{"formula": "BaMgPd2", "sg": "R-3m", "xc": "SOGGA", "cell volume (hexagonal axes) [Å³]": 288.0, "number of atoms in the cell": 12, "volume per atom [Å³]": 24.00}
{"formula": "Ti3W2MoC6", "sg": "R-3m", "xc": "DFT (r2SCAN)", "cell volume (hexagonal axes, Z = 3) [Å³]": 364.7}
{"formula": "BaGaBO4", "sg": "Pnma", "xc": "DFT (PBEsol)", "cell volume (28 atoms) [Å³]": 345.7}
{"formula": "Mg3Ga2Te4", "sg": "I41/amd", "xc": "r2SCAN+rVV10", "cell volume (Z = 4) [Å³]": 1137}